Computed values

formula; space group; system; method; remark; lowest stable net charge [e]
bixbyite In2O3; Ia-3, #206; vacancy–hafnium complex (VIn–HfIn); hybrid DFT (HSE06); shallow levels aren't counted; -2
HfSiO4; I41/amd; Ti on Hf's site next to a vacancy of Hf; hybrid DFT (HSE06); "Ti_Hf–v_Hf(-5) may not be converged; shallow levels aren't counted"; -5
monoclinic HfO2; -; yttrium–yttrium complex (YHf–YHf); hybrid DFT (HSE06); shallow levels aren't counted; -2
cubic ZnTe; -; chlorine–aluminum complex (ClTe–AlZn); hybrid DFT (HSE06); "Al_Zn–Cl_Te(-2) can rearrange into a lower defect; the host may rearrange around Al_Zn–Cl_Te(-2); Al_Zn–Cl_Te can rearrange into a lower defect; shallow levels aren't counted"; -2
monoclinic Ga2O3; -; vacancy–indium complex (VGa–InGa); hybrid DFT (HSE06); "In_Ga–v_Ga(-3) may not be converged; In_Ga–v_Ga can rearrange into a lower defect; shallow levels aren't counted"; -3
hexagonal La2O3; -; vacancy–aluminum complex (VLa–AlLa); hybrid DFT (HSE06); "Al_La–v_La can rearrange into a lower defect; shallow levels aren't counted"; -3
α-Al2O3; R-3c, #167; copper–nitrogen complex (Cu_i–N_O); hybrid DFT (HSE06); "the host may rearrange around N_O–Cu_i(-2); shallow levels aren't counted"; -2
B1 N1; F-43m, #216; vacancy–carbon complex (VN–CB); hybrid DFT (HSE06); "C_B–v_N(-2) can rearrange into a lower defect; the host may rearrange around C_B–v_N(-2); C_B–v_N can rearrange into a lower defect; shallow levels aren't counted"; -2
wurtzite AlN; P63mc, #186; calcium–carbon complex (CaAl–CN); hybrid DFT (HSE06); shallow levels aren't counted; -2
cubic Y2O3; Ia-3, #206; silicon–silicon complex (SiY–SiY); hybrid DFT (HSE06); "the host may rearrange around Si_Y–Si_Y(-2); shallow levels aren't counted"; -2
anatase TiO2; -; yttrium–aluminum complex (YTi–AlTi); hybrid DFT (HSE06); shallow levels aren't counted; -2